* CdNa4P2(10-14) slab (space group R-3m), top layer Na (out of NaP), then P (out of NaP) and Na: r2SCAN+rVV10 tensile surface stress averaged over directions 0.4 N/m
* Ag3O4P(110) slab (space group I-42m), top layer a half-occupied layer of Ag, then O: r2SCAN meta-GGA tensile surface stress averaged over directions -0.2 N/m
* Ba4Sr8Ca (space group R-3m), (10-11) surface, ending in Sr over Ba, Sr, Sr, Ba, Sr and Ca: r2SCAN meta-GGA tensile surface stress averaged over directions 0.0 N/m
* Lu2Ni3B6 (space group Cmmm), (221) surface, ending in 2 B over B: r2SCAN meta-GGA tensile surface stress averaged over directions 1.8 N/m
* Mn3C2 (space group R-3c), (0001) surface, ending in C over 3 Mn: r2SCAN meta-GGA tensile surface stress averaged over directions -0.7 N/m
* Al5BaNi2(103) slab (space group Immm), top layer Ni, then BaAl5: r2SCAN meta-GGA tensile surface stress averaged over directions 0.0 N/m
* D0c AlPt3(110) slab, top layer a half-occupied layer of Pt, then Pt: r2SCAN meta-GGA tensile surface stress averaged over directions 1.5 N/m
* Au2Ca(011) slab (space group Imma), top layer Au, then CaAu: r2SCAN meta-GGA tensile surface stress averaged over directions 0.4 N/m
* ordered HgTe0.5Se0.25S0.25(102) slab (space group I-42m), top layer Hg4Te2SeS, then Hg4Te2SeS: r2SCAN+rVV10 tensile surface stress averaged over directions 0.4 N/m
* BaFPZn(100) slab (space group P4/nmm), top layer BaFPZn, then BaFPZn: r2SCAN meta-GGA tensile surface stress averaged over directions 0.1 N/m
* Ge3NZr5(0001) slab (space group P63/mcm), top layer a half-occupied layer of Zr2N, then Zr3Ge3: r2SCAN meta-GGA tensile surface stress averaged over directions 1.1 N/m
* NiTeF2 (space group P2/c), (30-1) surface, ending in F over NiTe: r2SCAN+rVV10 tensile surface stress averaged over directions 0.2 N/m
* CrS3Sm(101) slab (space group Pnma), top layer S, then Sm: r2SCAN meta-GGA (remark: 4f levels left out) tensile surface stress averaged over directions 1.1 N/m
* C4MoTi4(001) slab (space group I4/m), top layer C4MoTi4, then C4MoTi4: r2SCAN meta-GGA tensile surface stress averaged over directions 3.2 N/m
* Sc6C2NS3 (space group C2/m), (131) surface, ending in 3 Sc over C2NS3: r2SCAN meta-GGA tensile surface stress averaged over directions 2.4 N/m
* AuGa5Te8(100) slab (space group C2), top layer a half-occupied layer of Te, then Ga: r2SCAN+rVV10 tensile surface stress averaged over directions 0.4 N/m
* MgN4Ta2(130) slab (space group Cmcm), top layer N, then Mg: r2SCAN meta-GGA tensile surface stress averaged over directions 4.0 N/m
* Ba2Bi2O2Se3(20-1) slab (space group C2/m), top layer Se, then Bi: r2SCAN+rVV10 tensile surface stress averaged over directions -0.2 N/m
* tetragonal O3W(102) slab (space group P4/ncc), top layer O, then O and W: r2SCAN meta-GGA tensile surface stress averaged over directions -1.0 N/m
* GaNb4S8 (space group F-43m), (110) surface, ending in 2 S over Nb: r2SCAN meta-GGA tensile surface stress averaged over directions 0.3 N/m
* ClHg2P3(110) slab (space group C2/c), top layer P, then Hg: r2SCAN meta-GGA tensile surface stress averaged over directions 0.6 N/m
* Co2Si2Zr(103) slab (space group I4/mmm), top layer Co, then Si: r2SCAN meta-GGA tensile surface stress averaged over directions 0.4 N/m
* ordered HgSe0.5S0.5(11-20) slab (space group P3m1), top layer Hg2SeS, then Hg2SeS: r2SCAN+rVV10 tensile surface stress averaged over directions 0.4 N/m
* NiAs-type CrSb(0001) slab (space group P63/mmc), top layer a half-occupied layer of Cr, then Sb: r2SCAN meta-GGA tensile surface stress averaged over directions 0.8 N/m